With r²SCAN+rVV10, we obtain for CsCrCl3 (Pm-3m) a formation energy from the elements of -1.9 eV/atom.
Calculations on SrTl5PbH (P4/nmm) with r²SCAN+rVV10 yield a formation energy from the elements of -0.2 eV/atom.
With r²SCAN, we obtain for Ca(O2)2 (C2/m) a bulk modulus B_0 of 71 GPa.
With r²SCAN+U, we obtain for Fe2TeO6 (P42/mnm) a net spin moment of 0.0 μ_B/atom.
Calculations on LaB2C2 (P4/mbm) with PBE yield a crystal density of 5.27 g cm⁻³, an atomization energy per atom of 6.93 eV/atom and a density of states at the Fermi level of 0.19 per eV per atom.
Calculations on Cd2SnSe4 (P1) with HSE06 yield a theoretical min. direct gap of 1.50 eV.
Calculations on HoMg3Au4 (Im-3m) with vdW-DF3-opt2 yield a crystal density of 11.17 g cm⁻³, a formation energy ΔE_cp relative to the most competing phases of 76 meV atom⁻¹ and a density of states at the Fermi level of 0.53 per eV per atom.
Calculations on CaCu2SiS4 (Pc) with r²SCAN yield a net spin moment of 0.0 μ_B/atom.
Calculations on HfNiSi2 (Pmma) with PBE yield an electronic DOS in a window of about ±0.2 eV centered on the Fermi energy of 0.434 states/eV per atom.
Calculations on CsRh2P2 (I4/mmm) with r²SCAN+rVV10 yield a crystal density of 6.09 g cm⁻³, a formation energy ΔE_cp relative to the most competing phases of -110 meV atom⁻¹, an atomization energy per atom of 4.77 eV/atom and a density of states at the Fermi level of 0.26 per eV per atom.
With PBEsol, we obtain for rock salt SrTe (Fm-3m) a mean atomic volume of 36 Å³ per atom.
With r²SCAN, we obtain for LiYS2 (P212121) a crystal density of 3.23 g cm⁻³, a formation energy ΔE_cp relative to the most competing phases of 18 meV atom⁻¹ and an atomization energy per atom of 5.00 eV/atom.
Calculations on K3VO4 (I-42m) with GW (G0W0@HSE06) yield a theoretical band gap of 6.7 eV.
Calculations on ScNbMn2Si2 (P-62m) (double counting: fixed, kelvin: 600) with PBEsol+DMFT at 600 K with a fixed double counting yield a magnetic-ion character at the poorer band edge in DMFT, set to 0 if gapless or if a wide band determines the gap of 0.0 %.
Calculations on NaTa(BO3)2 (P-31c) (temperature: 300) with r²SCAN yield a four-phonon scattering fraction for heat-carrying modes at 300 K from the Boltzmann transport equation with r2SCAN of 13 % and a phonon mean free path at which the normalized cumulative κ_L reaches 0.5 (BTE with r2SCAN, T = 300 K) of 24.4 nm.
Calculations on substitutional gallium on the silicon site in SnSiGe2 (R3m) (on 1 of 7 sublattice sites) with optB88-vdW yield a ΔE_sub of -0.3 eV.
Calculations on Au5CuSn6 (P-3m1) with PBEsol yield an electronic DOS in a window of about ±0.4 eV centered on the Fermi energy of 0.333 states/eV per atom, a Hill shear modulus of 25.28 GPa, a Hill-averaged Young's modulus of 69.38 GPa, an elastic stiffness constant C11 of 112.1 GPa, an elastic stiffness constant C12 of 83.62 GPa and an elastic stiffness constant C13 of 65.52 GPa.
With r²SCAN, we obtain for InTiS2 (R-3m) a mean atomic volume of 21 Å³ per atom.
With HSE06, we obtain for CsKPtP2 (Cmcm) a theoretical min. direct gap of 1.61 eV.
As measured, KMgF3 (Pm-3m) has a bulk modulus of 75.11 GPa (perovskite, single crystal, 293 K, adiabatic, ultrasonic pulse). Calculations on perovskite KMgF3 (Pm-3m) with PBEsol yield a bulk modulus B_0 of 75 GPa.
Calculations on VReB3 (Cmcm) with PBE yield a formation energy from the elements of -0.5 eV/atom.
Calculations on RhVO4 (P21) with r²SCAN+rVV10 yield a mean atomic volume of 10 Å³ per atom.
Calculations on WGeSi (P4/nmm) with PBE yield a mean atomic volume of 15 Å³ per atom.
With r²SCAN+rVV10, we obtain for Ca2Si2I (P63/mmc) a net transport spin polarization along the majority-spin direction of 0.0 %, an rms Fermi velocity of 6.83 10⁵ m/s, a minimum plasma energy ħω_p over all directions of 0.97 eV, a ρ × λ of 22.4 10⁻¹⁶ Ω m², a minimum ρλ over the transport axes of 15.6 10⁻¹⁶ Ω m² and a worst-axis ρλ product of 180.6 10⁻¹⁶ Ω m².